MoOF (C2/m)
functional: HSE
theoretical direct gap E_g^dir: 2.82 eV

Ta7Cu6LuO22 (C2), (11-1) surface plane
functional: r2SCAN+U
remark: perhaps lowered by a distortion
γ_surf: 1.2 J/m2

Ac4NiRhBr2 (P2/m)
functional: r2SCAN+rVV10
real part of the dielectric function at 633 nm: 1.8
absorptive part ε_2 of the complex permittivity for 633 nm light: 7.1

SnNi3N (Pm-3m)
functional: vdW-DF3-opt2
softest optical mode frequency at q = 0 (negative if unstable): -49.20 cm^-1